Q: What does HSEsol give for FeLa₄Sb₂S₁₀ (Pbcm, orthorhombic)?
A: The formation energy is -1.66 eV per atom.

Task: estimate the r²SCAN result for amorphous TiTaNbOx (Ti:Ta:Nb = 46:32:22) (remark: a learned potential made the glass).
Answer: static dielectric constant 25.315